Simulation summary

Task: estimate the r²SCAN+rVV10 result for AsS (arsenic monosulfide) (space group Pbcn).
Answer: centre-to-centre layer separation in the crystal 5.17 Å and shortest distance between atoms in adjacent layers 3.34 Å